First-principles data

When Mg2ZrZn6 [P6/mmm] is calculated with LDA, the conventional cell volume (9 atoms) is 141.7 Å³.
We ran PET-MAD-S 1.6 (machine-learned potential) on monoclinic V6C5 [C2/m] and found that its unit cell volume (Z = 2) is 215.0 Å³.
We ran PET-OMat-S (machine-learned potential) on LuPdAs [Pnma] and found that its unit cell volume is 224.0 Å³ and its number of formula units Z is 4.
When ordered Sn0.125Ge0.125Si0.75 [P-42m] is calculated with GFN1-xTB (tight binding), the unit cell volume is 186.4 Å³ and the number of atoms in the cell is 8.
When CaIr3B [Pm-3m] is calculated with HSEsol, the unit-cell volume is 70.69 Å³, the number of atoms in the cell is 5 and the volume per atom is 14.14 Å³.
We ran LDA on gamma-Si3N4 [Fd-3m] and found that its conventional cell volume (56 atoms) is 453.1 Å³.
When AgCd2AlS4 [I-42m] is calculated with PET-MAD-S 1.6 (machine-learned potential), the volume of the unit cell is 371.6 Å³, the number of formula units Z is 2 and the volume per atom is 23.23 Å³.
When Hf3Nb3Sn2 [R32] is calculated with r2SCAN, the unit cell volume (hexagonal axes) is 481.9 Å³, the number of atoms in the cell is 24 and the volume per atom is 20.08 Å³.
When MnCo2Ga3 [P-3m1] is calculated with r2SCAN, the conventional cell volume is 74.88 Å³ and the number of formula units Z is 1.
We ran LDA on Li2CuO2 [Immm] and found that its unit cell volume is 92.87 Å³ and its number of atoms in the cell is 10.
When Ba4MgScRuMoO12 [Pmmn] is calculated with r2SCAN+U+rVV10, the conventional cell volume is 530.4 Å³ and the number of formula units Z is 2.
When BaSc2HfO6 [R32] is calculated with PBE+U+D3(BJ)-ATM, the unit cell volume (hexagonal axes, 30 atoms) is 395.5 Å³.